Simulation summary

formula & space group & functional & remark & result \\
\hline
WMoTe$_{4}$ & P$\bar{6}$m2 & optB88-vdW & - & cell volume 161.8 Å³; number of formula units Z 1 \\
Al$_{2}$SiGeO$_{7}$ & Cm & MACE-MPA-0+D3(BJ) (machine-learned potential) & - & cell volume (22 atoms) 233.0 Å³ \\
RbCdIrCl6 & P312 & HISS & - & cell volume (Z = 1) 268.9 Å³ \\
Ag$_{6}$Mo$_{10}$O$_{33}$ & P$\bar{1}$ & PBE0 & it relaxed far from the starting structure & cell volume 705.1 Å³; number of formula units Z 1 \\
Tl$_{3}$Sc$_{3}$Te$_{2}$Se$_{4}$ & C2/m & DFT (r2SCAN) & - & cell volume 675.1 Å³; number of formula units Z 2 \\
ScMgPt$_{2}$Al & I$\bar{4}$m2 & DFT (r2SCAN) & - & cell volume 178.6 Å³; number of formula units Z 2 \\
CrFe2I6 & C2/m & r²SCAN+rVV10 & - & cell volume (Z = 2) 573.6 Å³ \\
Y$_{3}$Ru$_{2}$Ni & P4/mmm & PET-OMat-S (machine-learned potential) & - & cell volume 117.5 Å³; number of formula units Z 1; volume per atom 19.58 Å³ \\
MgZrPbO5 & P-1 & DFT (r2SCAN) & - & cell volume (16 atoms) 204.2 Å³; volume per atom 12.76 Å³ \\
SrBa2F6 & P-3m1 & DFT (r2SCAN) & - & cell volume (Z = 1) 167.4 Å³ \\
Rb$_{2}$PtNpO$_{6}$ & I4/mmm & DFT (r2SCAN) & - & cell volume 337.2 Å³; number of formula units Z 2 \\
Ti$_{3}$HgN & Pm$\bar{3}$m & DFT (PBE) & - & cell volume (5 atoms) 73.00 Å³ \\
C$_{4}$H$_{9}$Cl$_{2}$F$_{3}$O$_{3}$PTeSb & P2$_{1}$/c & SevenNet-l3i5+D3(BJ) (machine-learned potential) & - & cell volume (Z = 4) 1255 Å³ \\
MgZr2H6 & P-3m1 & DFT (r2SCAN) & - & cell volume (9 atoms) 80.91 Å³ \\
InGaPAs & P3m1 & DFT (PBE) & - & cell volume 100.4 Å³; number of atoms in the cell 4 \\
TaVW$_{2}$ & P2/m & DFT (PBEsol) & - & cell volume 61.80 Å³; number of atoms in the cell 4 \\
HfRu$_{2}$Te$_{6}$ & Pm & r²SCAN+rVV10 & - & cell volume (Z = 8) 1822 Å³ \\
Cu$_{3}$Al & Pmmn & DFT (PBEsol) & - & cell volume (8 atoms) 96.57 Å³ \\
Bi$_{14}$O$_{16}$(SO$_{2}$)(SO$_{4}$)$_{4}$ & C2 & DFT (r2SCAN) & - & cell volume 1635 Å³; number of atoms in the cell 106 \\
Nb$_{4}$Mo & I4/m & PET-OMAD-S (machine-learned potential) & - & cell volume (Z = 2) 170.6 Å³ \\
CrGa & Pm$\bar{3}$m & MACE-MPA-0 (machine-learned potential) & - & cell volume (Z = 1) 29.01 Å³; volume per atom 14.51 Å³ \\
Rb2PtSe2 & Immm & DFT (r2SCAN) & - & cell volume 295.0 Å³; number of formula units Z 2 \\
PdRh$_{2}$Te$_{6}$ & C2/m & r²SCAN+rVV10 & - & cell volume (Z = 2) 439.0 Å³ \\
In$_{3}$Se$_{2}$S$_{2}$ & C2/m & r²SCAN+rVV10 & - & cell volume (Z = 2) 329.4 Å³ \\